First-principles data

[r2SCAN] Pt6Nb4Ti5B18 in R-3m, no. 166: unit cell volume (hexagonal axes, 99 atoms) = 1016 Å³, volume per atom = 10.26 Å³
[r2SCAN] TaCsCl2F4 in P42/mcm, no. 132: unit cell volume (16 atoms) = 408.8 Å³
[r2SCAN] RbBa2Pt8 in Cm: unit cell volume (Z = 6) = 1349 Å³
[r2SCAN+U] Fe2O3 (iron sesquioxide) in Pna21, no. 33: unit cell volume (Z = 8) = 427.2 Å³, volume per atom = 10.68 Å³
[OFR2] NiRhMg4 in I422, no. 97: unit cell volume (12 atoms) = 207.6 Å³
[LDA] YSc in P-6m2, no. 187: unit cell volume (2 atoms) = 52.24 Å³, volume per atom = 26.12 Å³
[r2SCAN] SnAlCuS4 in Imma, no. 74: unit cell volume (28 atoms) = 531.2 Å³
[PBEsol+D3(BJ)] GaCs6BAs4 in C2, no. 5: unit cell volume = 904.9 Å³, number of atoms in the cell = 24